DFT results

r2SCAN meta-GGA predicts that Cu1 Mg1 Sr1 (C2/m) has an interband ε2 (3 eV) of 5.0 and an interband ε2 (5 eV) of 2.3.
DFT-LDA predicts that Mg1 Ni1 Pt2 (Cmmm) (under +4.5% shear between [010] and [100]) has a net moment of 0.00 μB per atom.